Task: estimate the r2SCAN shifted to the HSE06 gap with spin–orbit coupling result for orthorhombic Cs2PdPo2 [Immm].
Answer: long-wavelength limit of the optical refractive index n∞ 2.92, ε_inf 8.52, n(589 nm) 2.57, birefringence Δn at long wavelengths 1.200, refractive-index anisotropy at 589 nm 0.561 and photon energy hν at the 1 per micron onset of direct absorption 1.48 eV

Q: What does r2SCAN give for orthorhombic CaAg5Ga7 [Imm2]?
A: The unscreened free-electron (Drude) plasma energy is 4.72 eV, the minimum principal-axis bare plasma energy ħω_p,min is 4.62 eV, the lowest plasmon energy is 12.48 eV, the quasi-static Q_LSPR (−ε1/ε2) at 633 nm is 0.73, the solar absorptance of an opaque sample is 26 % and the luminous transmittance T_lum for a 10 nm thin film is 17 %.

Q: What does r2SCAN give for WAl6 [Cmcm]?
A: The modulus of rigidity is 55.8 GPa, the modulus of elasticity in tension is 142 GPa, the transverse contraction ratio is 0.28, the crystal density is 4.90 g/cm^3, the modulus of hydrostatic compression is 105 GPa and the universal elastic anisotropy index is 0.38.

Q: What does r2SCAN+rVV10 give for monoclinic C11H10BrNO2 [P2_1]?
A: The Vzz(N) is -6.82 ×10²¹ V/m², the electric field gradient asymmetry η at the nitrogen nucleus is 0.14, the N quadrupolar coupling constant CQ (absolute value) is 3.37 MHz, the highest ν_NQR(N) is 2.65 MHz, the Vzz(Br) is 67.9 ×10²¹ V/m² and the electric field gradient asymmetry η at the bromine nucleus is 0.04.